Computed values

crystal & symmetry & case & functional & surface formation energy [J m⁻²] \\
\hline
trigonal Ni31Si12(10-10) slab & P321, trigonal & ISPIN = 1 & PBEsol & 2.2 \\
monoclinic Mn2Pd3Sn(11-2) slab & C2/m, monoclinic & - & r2SCAN & 1.3 \\
tetragonal PuSn2(001) slab & I4_1/amd, tetragonal & terminated by Sn over Pu & r2SCAN & 0.7 \\
τ-boride Zr2Co21B6(100) slab & - & - & r2SCAN & 2.6 \\